orthorhombic V₆Mn₅Ir (space group Immm); r²SCAN; density of states at the Fermi level with spin-orbit coupling: 0.53 per eV per atom; cohesion energy calculated with SO coupling: 4.48 eV per atom
V₃Ir contact to SiGe(110); r2SCAN with HSE06 band edges (remark: this method failed its lab check); φBn: 0.57 eV; φBp: 0.46 eV
zinc-blende GaSb (space group F-43m), W substituting for Ga, 1 in 16; r2SCAN+rVV10 (remark: doubtful: a missing or small moment may come from starting with too little spin, or none); substitution energy: 4.11 eV
orthorhombic Rb₂HgS₂ (space group Pbcm); r2SCAN+rVV10; theoretical energy band gap: 2.46 eV
LiPa5Se8 (space group I-4); r²SCAN; μ_0M_s: 0.35 T; DOS spin polarization at EF: 78 %
triclinic V₆(PO₄)₄(OH)₃F (space group P1), element: V; PBEsol+U+V; mean Hubbard parameter U from linear-response calculations: 6.39 eV; mean linear-response V (metal–ligand): 1.23 eV; d character of the VBM (PBEsol+U+V): 72 %
tetragonal Sc₅Ru₄Hg (space group P4/mmm); r²SCAN; cell volume per atom: 17.3 Å^3/atom
tetragonal Rh₃As₂ (space group P4̄m2); r²SCAN; plasma frequency ωp: 3.72 eV; rms electron group velocity at EF: 4.20 ×10⁵ m/s; resistivity–mean free path product (ρλ): 15.7 ×10⁻¹⁶ Ω m²; ωp,min: 3.58 eV; ωp,max: 3.99 eV; resistivity–mean free path product along the best axis: 14.6 ×10⁻¹⁶ Ω m²
cubic Fe₇InN₂ (space group Fm3̄m); r²SCAN; μ_0M_s: 1.80 T; DOS spin polarization at EF: -79 %
orthorhombic WPtP (space group Pnma); PBEsol; formation energy from the elements: -0.20 eV per atom
Dy5Co(BO3)6 (space group P-3); r²SCAN (remark: 4f moments left out); net magnetic moment μ: 0.00 μB per atom
NiRh3Zn2 (space group Cmmm); r2SCAN + spin-orbit coupling; spin part of the magnetisation: 0.35 T